Computed values

r2SCAN meta-GGA run on CaVO₄H [P1, no. 1] finished: conventional cell volume = 337.4 Å³, number of formula units Z = 4, volume per atom = 12.05 Å³
r²SCAN+U run on cobalt scandium fluoride CoScF₆ [C2, no. 5] finished: unit cell volume = 429.4 Å³, number of atoms in the cell = 32, volume per atom = 13.42 Å³
HSE06 hybrid DFT run on HgK₂SiSSe₃ [Cm, no. 8] finished: conventional cell volume = 460.0 Å³, number of atoms in the cell = 16
r2SCAN meta-GGA run on barium strontium tin oxide BaSr₂SnO [P4/mmm, no. 123] finished: unit-cell volume (Z = 1) = 146.1 Å³, volume per atom = 29.23 Å³
DFT (PBEsol) run on TaNiP [P63/mmc] finished: conventional cell volume = 78.56 Å³, number of atoms in the cell = 6, volume per atom = 13.09 Å³
OFR2 run on Cs2ZnO2 [I4/mmm] finished: volume of the unit cell = 259.4 Å³, number of formula units Z = 2
r²SCAN+rVV10 run on OsKONBr₅ [P1̄, no. 2] finished: cell volume V = 518.8 Å³, number of atoms in the cell = 18, volume per atom = 28.82 Å³
HSE06 hybrid DFT run on hafnium aluminum carbide HfAl₈C₇ [R3̄m, no. 166] finished: unit-cell volume (hexagonal axes, Z = 3) = 554.4 Å³
PET-MAD-S 1.6 (machine-learned potential) run on Tl₃Ag₃TeSe₅ [Cm, no. 8] finished: cell volume V (Z = 2) = 580.7 Å³
MACE-MPA-0 (machine-learned potential) run on Nb2O5 [I4/mmm] finished: cell volume V (14 atoms) = 272.2 Å³
PET-OMat-S (machine-learned potential) run on Ti4Si3Ge [Pmmm] finished: unit cell volume = 120.3 Å³, number of atoms in the cell = 8
MACE-MPA-0 (machine-learned potential) run on InAgTeSe [P2₁, no. 4] finished: unit cell volume (16 atoms) = 514.3 Å³